* Co3ZnGa3 (space group P21/m): DFT (r2SCAN) unit cell volume (Z = 2) 179.8 Å³, volume per atom 12.84 Å³
* ordered BeMg2Te1.5SeS0.5 (space group Cm, #8): DFT (r2SCAN) volume of the unit cell (24 atoms) 618.4 Å³